Simulation summary

Compound	Space group	Case	Method	Remark	Defect formation energy at mid-gap [eV]
GaPSeS3	P1, No. 1	antisite S on the Ga sublattice, at the allowed chemical potentials that minimize its formation energy	r²SCAN with HSE06 band edges	-	1.90
Al17O21N3	P1, No. 1	C replacing N, Wyckoff 1a (0.48, 0.24, 0.51), at the chemical potential limit that most favors the defect	r²SCAN with HSE06 band edges	-	2.30
Al4SiO8	C2/m, No. 12	Mg replacing Al, most favourable growth environment for this defect, position 4i, (x, y, z) = (0.24, 0, 0.64)	r²SCAN with HSE06 band edges	further charges may be stable	-0.12
AgZnAsO4	I-4, No. 82	H interstitial, chemical potential limit: equilibrium with host decomposition phases	r²SCAN with HSE06 band edges	further charges may be stable	0.71
baddeleyite (zirconia)	-	H replacing O, Wyckoff 4e, fractional coordinates (0.43, 0.17, 0.66), defect formation energy minimized over allowed chemical potentials	r²SCAN with HSE06 band edges	-	-1.00
ordered Hg0.5Zn0.5S	P-4m2, No. 115	N replacing S, at the allowed chemical potentials that minimize its formation energy	r²SCAN with HSE06 band edges	-	3.69
Sr3Mg2Cu2As4	P-3m1, No. 164	Li replacing Sr, Wyckoff 2c, x = 0, y = 0, z = 0.27, in the chemical potential limit that most favors the defect	r²SCAN with HSE06 band edges	-	0.18
rhombohedral aluminum carbide	-	Mg replacing Al, Wyckoff 6c, x = 0, y = 0, z = 0.29, in the chemical potential limit that most favors the defect	r²SCAN with HSE06 band edges	-	0.33